First-principles data

r2SCAN with spin–orbit coupling gives calcium titanium sulfide (Pnma) (remark: The undoped crystal's own electrons and holes change the coefficient by 10 μV/K or more up to 10¹⁸ per cm³ at 600 K and up to 10¹⁹ at 900 K, and the second set's often at heavier doping and lower temperature too. Those values, of which some even have their sign reversed, hang on the gap, and on giving electrons and holes the same relaxation time. r2SCAN usually makes a gap too narrow. HSE06 gives these bands a gap of 1.00 eV) an undoped electrical conductivity over relaxation time along the c axis at 300 K of 7.3e-05 ×10¹⁸ per Ω m s, an undoped electrical conductivity over relaxation time along the c axis at 600 K of 0.040 ×10¹⁸ per Ω m s and an undoped electrical conductivity over relaxation time along the c axis at 900 K of 0.43 ×10¹⁸ per Ω m s.
r2SCAN with spin–orbit coupling predicts that bowieite (rhodium sesquisulfide) (remark: The undoped crystal's own electrons and holes change the coefficient by 10 μV/K or more up to 10¹⁹ per cm³ at 600 K and up to 10²⁰ at 900 K, and the second set's often at heavier doping and lower temperature too. Those values hang on the gap, and on giving electrons and holes the same relaxation time. r2SCAN usually makes a gap too narrow) has an undoped electrical conductivity over relaxation time along the c axis at 300 K of 0.00053 ×10¹⁸ per Ω m s, an undoped electrical conductivity over relaxation time along the c axis at 600 K of 0.12 ×10¹⁸ per Ω m s and an undoped electrical conductivity over relaxation time along the c axis at 900 K of 1.0 ×10¹⁸ per Ω m s.